Computed values

Cd2Mg6Sr (P4/mmm), (112) surface plane by DFT (r2SCAN) => surface energy 0.7 J/m^2